First-principles data

barium silver gallium oxide Ba2AgGa2O6 (C2/m) | r²SCAN | conventional cell volume (Z = 2): 390.6 Å³